{"formula": "orthorhombic GaAlB₂N₄", "sg": "Amm2, orthorhombic", "xc": "GGA-PBEsol", "unit-cell volume [Å³]": 131.3, "number of formula units Z": 2}
{"formula": "trigonal Zr₄Sb₂AsP", "sg": "P3̄m1, trigonal", "xc": "PET-MAD-S 1.6 (machine-learned potential)", "unit cell volume [Å³]": 175.2, "number of formula units Z": 1}
{"formula": "hexagonal TaSnSe₂", "sg": "P6̄m2, hexagonal", "xc": "r2SCAN meta-GGA", "unit-cell volume (Z = 1) [Å³]": 94.65, "volume per atom [Å³]": 23.66}
{"formula": "orthorhombic Ca₂LaAlN", "sg": "Cmmm, orthorhombic", "xc": "GGA-PBEsol", "cell volume V [Å³]": 236.3, "number of atoms in the cell": 10, "volume per atom [Å³]": 23.63}
{"formula": "monoclinic Ga₄Al₂SbP₂N₃", "sg": "Pm, monoclinic", "xc": "GGA-PBEsol", "unit-cell volume [Å³]": 196.6, "number of formula units Z": 1, "volume per atom [Å³]": 16.38}
{"formula": "HfZr3Si4S4", "sg": "I4mm", "xc": "PET-MAD-S 1.6+D3(BJ) (machine-learned potential)", "cell volume (24 atoms) [Å³]": 400.0}
{"formula": "orthorhombic PdCoGe₂", "sg": "Pmn2₁, orthorhombic", "xc": "GGA-PBEsol", "unit-cell volume (Z = 2) [Å³]": 114.1, "volume per atom [Å³]": 14.26}
{"formula": "rhombohedral ordered Cd₀.₅Zn₀.₅Te", "sg": "R3m, rhombohedral", "xc": "GGA-PBE", "volume of the conventional unit cell (hexagonal axes) [Å³]": 393.8, "number of atoms in the cell": 12}